Simulation summary

MgCu5Zn2 (space group Immm) | r2SCAN meta-GGA | electrons per atom (filled shells, Cu 3d): 9.8 | band centre from the Fermi level (filled shells, Cu 3d): -3.08 eV | electrons per atom (filled shells, Zn 3d): 10 | band centre from the Fermi level (filled shells, Zn 3d): -7.72 eV
Re2NS2Cl11 (space group C2/c) | r2SCAN+rVV10 | electrons per atom (filled shells, Cl 3p): 5.3 | band centre from the valence band top (filled shells, Cl 3p): -2.92 eV
Sr8Ca2La (space group C2/m) | r2SCAN meta-GGA | electrons per atom (filled shells, La 5d): 2.9 | band centre from the Fermi level (filled shells, La 5d): -0.61 eV | electrons per atom (filled shells, La 4f): 0.030
Dy2Tl (space group Pmmn) | r2SCAN meta-GGA | electrons per atom (filled shells, Dy 5d): 2.0 | band centre from the Fermi level (filled shells, Dy 5d): -1.51 eV | electrons per atom (filled shells, Tl 6s): 1.3 | band centre from the Fermi level (filled shells, Tl 6s): -7.01 eV | electrons per atom (filled shells, Tl 6p): 2.5 | band centre from the Fermi level (filled shells, Tl 6p): -1.75 eV
NaGa2VO6 (space group C2/c) | r2SCAN meta-GGA | electrons per atom (filled shells, Ga 4s): 0.5 | band centre from the valence band top (filled shells, Ga 4s): -5.54 eV | electrons per atom (filled shells, Ga 4p): 0.7 | band centre from the valence band top (filled shells, Ga 4p): -3.38 eV | electrons per atom (filled shells, V 3d): 2.9 | band centre from the valence band top (filled shells, V 3d): -3.54 eV
EuMn2O8 (space group P-3m1) | r2SCAN+rVV10 | electrons per atom (filled shells, O 2p): 4.6 | band centre from the Fermi level (filled shells, O 2p): -3.90 eV
HfNi4P2 (space group P42/mnm) | r2SCAN meta-GGA | electrons per atom (filled shells, Hf 5d): 3.3 | band centre from the Fermi level (filled shells, Hf 5d): -3.52 eV | electrons per atom (filled shells, Ni 3d): 8.8 | band centre from the Fermi level (filled shells, Ni 3d): -2.37 eV | electrons per atom (filled shells, P 3p): 3.8 | band centre from the Fermi level (filled shells, P 3p): -5.66 eV
CaAgIn4 (space group Cmcm) | r2SCAN meta-GGA | electrons per atom (filled shells, Ag 4d): 9.7 | band centre from the Fermi level (filled shells, Ag 4d): -5.69 eV | electrons per atom (filled shells, In 5s): 1.3 | band centre from the Fermi level (filled shells, In 5s): -5.46 eV | electrons per atom (filled shells, In 5p): 2.2 | band centre from the Fermi level (filled shells, In 5p): -3.10 eV
Th3BSe2 (space group C2/m) | r2SCAN+rVV10 | electrons per atom (filled shells, Th 6d): 2.7 | band centre from the Fermi level (filled shells, Th 6d): -2.81 eV | electrons per atom (filled shells, Th 5f): 0.5 | band centre from the Fermi level (filled shells, Th 5f): -1.93 eV | electrons per atom (filled shells, B 2p): 2.4 | band centre from the Fermi level (filled shells, B 2p): -1.47 eV
CrMnCoSi (space group F-43m) | r2SCAN meta-GGA | electrons per atom (filled shells, Cr 3d): 5.3 | band centre from the Fermi level (filled shells, Cr 3d): -2.58 eV | electrons per atom (filled shells, Mn 3d): 5.7 | band centre from the Fermi level (filled shells, Mn 3d): -2.88 eV | electrons per atom (filled shells, Co 3d): 7.9 | band centre from the Fermi level (filled shells, Co 3d): -2.38 eV
ZrRuSb (space group F-43m) | r2SCAN meta-GGA | electrons per atom (filled shells, Sb 5p): 3.5 | band centre from the Fermi level (filled shells, Sb 5p): -3.17 eV
Ca2ScZn3 (space group Cmmm) | r2SCAN meta-GGA | electrons per atom (filled shells, Sc 3d): 2.2 | band centre from the Fermi level (filled shells, Sc 3d): -1.39 eV | electrons per atom (filled shells, Zn 3d): 10 | band centre from the Fermi level (filled shells, Zn 3d): -7.20 eV
KGaPo2 (space group I4/mcm) | r2SCAN+rVV10 | electrons per atom (filled shells, K 3p): 6.0 | band centre from the valence band top (filled shells, K 3p): -14.27 eV | electrons per atom (filled shells, Ga 4s): 1.2 | band centre from the valence band top (filled shells, Ga 4s): -5.98 eV | electrons per atom (filled shells, Ga 4p): 1.8 | band centre from the valence band top (filled shells, Ga 4p): -4.01 eV
Ca5LaAg6 (space group Cmmm) | r2SCAN meta-GGA | electrons per atom (filled shells, La 5d): 2.9 | band centre from the Fermi level (filled shells, La 5d): -1.60 eV | electrons per atom (filled shells, La 4f): 0.1 | band centre from the Fermi level (filled shells, La 4f): -1.99 eV | electrons per atom (filled shells, Ag 4d): 9.9 | band centre from the Fermi level (filled shells, Ag 4d): -5.02 eV
YSc2Cu4Ge4 (space group Immm) | r2SCAN meta-GGA | electrons per atom (filled shells, Y 4d): 2.3 | band centre from the Fermi level (filled shells, Y 4d): -2.75 eV | electrons per atom (filled shells, Sc 3d): 1.9 | band centre from the Fermi level (filled shells, Sc 3d): -2.24 eV | electrons per atom (filled shells, Cu 3d): 9.7 | band centre from the Fermi level (filled shells, Cu 3d): -3.52 eV
Mg3Ga3Sn (space group Cmmm) | r2SCAN meta-GGA | electrons per atom (filled shells, Sn 5p): 3.3 | band centre from the Fermi level (filled shells, Sn 5p): -2.90 eV